r2SCAN+rVV10 gives non-crystalline antimony-tellurium (60 at.% Sb and 40 at.% Te) (remark: a learned potential made the glass) a vibrational entropy at 300 K of 6.01 k_B per atom and a zero-point energy of 17.2 meV/atom.
r2SCAN+rVV10 predicts that non-crystalline Te0.71Ge0.16Ag0.13 (remark: a learned potential made the glass) has a vibrational entropy at 300 K of 5.93 k_B per atom and a zero-point energy of 17.9 meV/atom.
r2SCAN+rVV10 gives non-crystalline silicon-boron-nitrogen (41 at.% Si, 29 at.% B and 30 at.% N, 2.800 g/cm3) (remark: a learned potential made the glass) a vibrational entropy at 300 K of 1.43 k_B per atom and a zero-point energy of 104 meV/atom.
r2SCAN+rVV10 gives non-crystalline Ti0.6Ta0.4O2.2 (remark: a learned potential made the glass) a vibrational entropy at 300 K of 2.24 k_B per atom and a zero-point energy of 73.6 meV/atom.
r2SCAN+rVV10 gives non-crystalline hafnium lutetium oxynitride (Hf0.7Lu0.3O0.74N0.74) (remark: a learned potential made the glass) a vibrational entropy at 300 K of 2.67 k_B per atom and a zero-point energy of 64.1 meV/atom.
r2SCAN+rVV10 gives non-crystalline Te0.63Ge0.24Sb0.13 (remark: a learned potential made the glass) a vibrational entropy at 300 K of 5.82 k_B per atom and a zero-point energy of 18.8 meV/atom.
r2SCAN+rVV10 gives non-crystalline germanium-tellurium (25 at.% Ge and 75 at.% Te) (remark: a learned potential made the glass) a vibrational entropy at 300 K of 5.80 k_B per atom and a zero-point energy of 19.4 meV/atom.
r2SCAN+rVV10 gives non-crystalline B0.44Si0.39Ca0.17O1.61 (remark: a learned potential made the glass) a vibrational entropy at 300 K of 1.77 k_B per atom and a zero-point energy of 109 meV/atom.
r2SCAN+rVV10 gives non-crystalline Sb0.39Se0.33Ge0.28 (remark: a learned potential made the glass) a vibrational entropy at 300 K of 5.16 k_B per atom and a zero-point energy of 23.5 meV/atom.
r2SCAN+rVV10 predicts that non-crystalline Ga0.43Ge0.3Zn0.27O1.52 (remark: a learned potential made the glass) has a vibrational entropy at 300 K of 2.41 k_B per atom and a zero-point energy of 71.1 meV/atom.
r2SCAN gives amorphous Fe68B16Ni14Si2 (remark: a learned potential made the glass) a vibrational entropy at 300 K of 3.10 k_B per atom and a zero-point energy of 46.5 meV/atom.
r2SCAN+rVV10 predicts that non-crystalline Te0.3Sb0.28Ge0.22Si0.2 (remark: a learned potential made the glass) has a vibrational entropy at 300 K of 4.87 k_B per atom and a zero-point energy of 28.4 meV/atom.
r2SCAN+rVV10 gives amorphous Si66B27Ba7 oxynitride with 19% N (remark: a learned potential made the glass) a vibrational entropy at 300 K of 1.67 k_B per atom and a zero-point energy of 109 meV/atom.
r2SCAN+rVV10 predicts that non-crystalline Nb0.78La0.08Ta0.08Si0.06Ox (remark: a learned potential made the glass) has a vibrational entropy at 300 K of 2.38 k_B per atom and a zero-point energy of 72.4 meV/atom.
r2SCAN+rVV10 predicts that non-crystalline SiNH (atomic ratio Si:N:H = 63:18:19, 2.310 g/cm3) (remark: a learned potential made the glass) has a vibrational entropy at 300 K of 1.76 k_B per atom and a zero-point energy of 105 meV/atom.
r2SCAN+rVV10 gives non-crystalline Sn0.4Ga0.36Al0.24O1.7 (remark: a learned potential made the glass) a vibrational entropy at 300 K of 2.14 k_B per atom and a zero-point energy of 74.7 meV/atom.
r2SCAN+rVV10 predicts that non-crystalline Se0.7Te0.25Ag0.05 (remark: a learned potential made the glass) has a vibrational entropy at 300 K of 5.64 k_B per atom and a zero-point energy of 21.1 meV/atom.
r2SCAN+rVV10 predicts that non-crystalline tin indium zinc oxide (In/(Sn+In+Zn) = 0.16, Zn/(Sn+In+Zn) = 0.09) (remark: a learned potential made the glass) has a vibrational entropy at 300 K of 2.43 k_B per atom and a zero-point energy of 67.0 meV/atom.
r2SCAN gives a-Fe0.5Co0.31B0.13C0.06 (remark: a learned potential made the glass) a vibrational entropy at 300 K of 3.05 k_B per atom and a zero-point energy of 47.6 meV/atom.
r2SCAN+rVV10 gives non-crystalline Se0.56As0.31Ge0.13 (remark: a learned potential made the glass) a vibrational entropy at 300 K of 4.85 k_B per atom and a zero-point energy of 27.6 meV/atom.
r2SCAN+rVV10 predicts that non-crystalline HfTeOx (Hf:Te = 42:58) (remark: a learned potential made the glass) has a vibrational entropy at 300 K of 2.73 k_B per atom and a zero-point energy of 64.4 meV/atom.
r2SCAN+rVV10 gives amorphous Ge26Se38Te36 (remark: a learned potential made the glass) a vibrational entropy at 300 K of 5.26 k_B per atom and a zero-point energy of 24.3 meV/atom.
r2SCAN+rVV10 gives non-crystalline Al0.39B0.22Ca0.2Si0.19O1.5 (remark: a learned potential made the glass) a vibrational entropy at 300 K of 1.78 k_B per atom and a zero-point energy of 97.3 meV/atom.
r2SCAN+rVV10 predicts that non-crystalline Hf0.89Y0.11Ox (remark: a learned potential made the glass) has a vibrational entropy at 300 K of 2.47 k_B per atom and a zero-point energy of 66.7 meV/atom.
r2SCAN+rVV10 gives amorphous Nb73La20Si7 oxide (remark: a learned potential made the glass) a vibrational entropy at 300 K of 2.43 k_B per atom and a zero-point energy of 71.0 meV/atom.
r2SCAN+rVV10 predicts that non-crystalline Te0.6Si0.23As0.17 (remark: a learned potential made the glass) has a vibrational entropy at 300 K of 5.06 k_B per atom and a zero-point energy of 28.5 meV/atom.
r2SCAN+rVV10 predicts that amorphous Si81La19 oxide (remark: a learned potential made the glass) has a vibrational entropy at 300 K of 1.92 k_B per atom and a zero-point energy of 96.0 meV/atom.
r2SCAN+rVV10 gives non-crystalline Se0.48As0.31Ge0.12Sb0.09 (remark: a learned potential made the glass) a vibrational entropy at 300 K of 4.94 k_B per atom and a zero-point energy of 26.6 meV/atom.
r2SCAN+rVV10 predicts that non-crystalline Si0.7Zn0.24Al0.06O1.73 (remark: a learned potential made the glass) has a vibrational entropy at 300 K of 1.96 k_B per atom and a zero-point energy of 95.5 meV/atom.
r2SCAN+rVV10 predicts that non-crystalline Al0.7Zr0.12Ba0.11Si0.07O1.54 (remark: a learned potential made the glass) has a vibrational entropy at 300 K of 1.91 k_B per atom and a zero-point energy of 84.8 meV/atom.
r2SCAN+rVV10 predicts that amorphous Si53Zn18B16Al13 oxide (remark: a learned potential made the glass) has a vibrational entropy at 300 K of 1.86 k_B per atom and a zero-point energy of 100 meV/atom.
r2SCAN+rVV10 gives non-crystalline Si0.58Mg0.21P0.21O1.9 (remark: a learned potential made the glass) a vibrational entropy at 300 K of 1.77 k_B per atom and a zero-point energy of 101 meV/atom.